First-principles data

ZnCaO2 (Pna21), missing Ca atom by r²SCAN with HSE06 band edges => zero-phonon line for electron capture in charge state -1 2.09 eV, Franck–Condon shift for electron capture at charge -1 0.83 eV, mean energy of the phonons coupled to electron capture by a center of charge -1 53 meV, lower limit on the Huang–Rhys factor for electron capture by a center of charge -1 15.7, classical activation energy for non-radiative electron capture by a centre of charge -1 0.47 eV, PL peak position for radiative electron capture by the -1 charge state 1.26 eV
AuRhMn2Sb2 (P-4m2) by MACE-MPA-0 (machine-learned potential) => volume 20.6 Å^3/atom
TiGe2O6 (C2) by DFT (r2SCAN) => calculated Eg 4.87 eV
NiMo4V5 (P4/mmm) by DFT (r2SCAN) => d ln M/d ln V 3.95, bulk modulus B 224 GPa
rutile-type ZrO2, +3% biaxial strain in the (001) plane, other dimensions held by HSE12s => calculated Eg 5.30 eV; vs experiment: unstrained ZrO2 (phase not stated): band gap 5.8 eV (indirect)
ZnBa2N2 (I4/mmm) by r²SCAN + SOC (remark: The undoped crystal's own electrons and holes change the coefficient by 10 μV/K or more up to 10¹⁸ per cm³ at 600 K and up to 10¹⁹ at 900 K, and the second set's often at heavier doping and lower temperature too. Those values, of which some even have their sign reversed, hang on the gap, and on giving electrons and holes the same relaxation time. r2SCAN usually makes a gap too narrow. HSE06 gives these bands a gap of 1.21 eV) => undoped electrical conductivity over relaxation time at 600 K 0.014 ×10¹⁸ per Ω m s, undoped electrical conductivity over relaxation time at 900 K 0.25 ×10¹⁸ per Ω m s
CuCaSb (P63/mmc), H in an interstitial position, in the growth that favours it most by r²SCAN with HSE06 band edges => defect formation energy with EF halfway between the VBM and CBM 0.56 eV
Ni2CrO2(BO3) (Pbam) by r²SCAN+U => me* along c 3.1 m_0, me* along a 5.8 m_0, electron effective mass along b 12 m_0
Tc7Ir (P-6m2) by DFT (r2SCAN) => reflectivity at 58.4 nm (TDDFT) 39.4 %, reflectivity at 30.4 nm (TDDFT) 0.67 %, TDDFT absorption depth at 58.4 nm 4.1 nm, TDDFT absorption depth at 30.4 nm 14.7 nm
Y2IrPd (Fm-3m) by DFT (r2SCAN) => elastic constant C11 170 GPa, elastic constant C12 91.9 GPa, elastic constant C44 42.5 GPa
Ca5SrS6 (C2/m), N dopant on a S site, site 8j at 0.24 0.33 0.75 by r²SCAN with HSE06 band edges => number of singly occupied orbitals in the +2 charge state 1, number of singly occupied orbitals in the 0 charge state 1, number of singly occupied orbitals in the -1 charge state 0.00
Ni(100)/LiNbO3(11-20) interface by r²SCAN+rVV10 with HSE06 band edges (remark: this method failed a lab check: a barrier's change between two metals on one substrate) => Ec − EF at the interface 1.32 eV, EF − Ev at the interface 3.72 eV
Sn4Ca2SeS5 (Cmmm) by hybrid DFT (HSE06) (remark: doubtful: the cell and its end members may not have kept one structure) => excess enthalpy over a mechanical mixture of I4/mmm CaSn2S3 and I4/mmm CaSn2Se3 13.34 meV/atom
NbTl2CsTe4 (I-42m) by DFT (r2SCAN) (remark: doubtful) => electron effective mass 1.03 m_0
WCaSr2O6 (P21/c), Li dopant on a Sr site by r²SCAN with HSE06 band edges => E(0/1−) - E_VBM 1.33 eV, E_CBM - E(0/1−) 3.30 eV
Pt6Ca2P (C2/m) by DFT (r2SCAN) => color coordinate L* 80, CIE 1976 a* coordinate 3, CIE 1976 b* coordinate 6, C* 7
La2CoMnO6 (R-3) by r²SCAN+U => mean atomic spin moment of cobalt including its induced spin density 3 μ_B, mean atomic spin moment of manganese including its induced spin density 3 μ_B
Ir4Si5 (P21/m) by r²SCAN with the coupling to phonons => r2SCAN Sommerfeld coefficient 3.82 mJ/(mol K²)
BiPd2Y (P4/mmm), P4/mmm order with 33% unlike pairs by DFT-PBEsol => calculated Eg 0.00 eV
Mo4STe7 (P3m1), -3% uniaxial strain along [0001] by r²SCAN+rVV10 => min. optical phonon freq. at Γ (imag. as negative) 19.30 cm-1
LaMg2(110)/BeS(110) interface by r²SCAN+rVV10 with HSE06 band edges (remark: this method failed a lab check: a barrier's change between two metals on one substrate) => Ec − EF at the interface 1.21 eV, EF − Ev at the interface 2.86 eV
Tl2MnSnTe4 (I-42m), +2% biaxial strain in the (001) plane by DFT (r2SCAN) => calculated Eg 0.96 eV
Fr2Zn2Se3 (C2/m) by r²SCAN+rVV10 => electron effective mass at 10° from the normal to the ab plane 0.27 m_0, effective mass of electrons in the plane perpendicular to that direction 0.18 m_0
AgBC4N4 (P-43m), -3% uniaxial strain along [001], other dimensions held by HSE06+BSE => binding energy of the first direct exciton 1.794 eV, optical gap (lowest bright exciton) 4.274 eV, index of refraction n at a wavelength of 589 nm accounting for electron-hole attraction 1.707
Ba3GaSb3 (Pnma) by r²SCAN+rVV10 => E_f -1.07 eV per atom
Ga2Ag2Ba (I4/mmm) by hybrid DFT (HSE06) (remark: without LO-TO splitting) => highest phonon wavenumber at q = 0 (without LO–TO splitting) 171 cm-1
C2H6Br2S (P21/c) by r²SCAN+rVV10 => band gap pressure coefficient -32.7 meV/GPa, calculated ∂Eg/∂(ln V) 0.37 eV, calculated logarithmic volume derivative of the minimum direct bandgap 0.36 eV, bulk modulus B 11.2 GPa
Mo2KSbO8 (P-1) by DFT (r2SCAN) => VB1–VB2 splitting 0.57 eV
ZrPO4 (Cm) by DFT (r2SCAN) => average on-site IFC (Zr) 377 N/m, average on-site IFC (P) 792 N/m, average on-site IFC (O) 312 N/m
HfAlAgSe4 (I-4) by DFT-PBEsol => electron effective mass 0.66 m_0
WNb7 (I4/mmm) by DFT (r2SCAN) => mean Bader atomic volume of niobium 17.2 Å^3, mean Bader atomic volume of tungsten 21.4 Å^3
GaNiSc2 (110) surface (P4/mmm), 9.1 Å film by hybrid DFT (HSE06) (remark: doubtful: it includes the strain energy of another functional's geometry) => surface energy σ 1.35 J m⁻²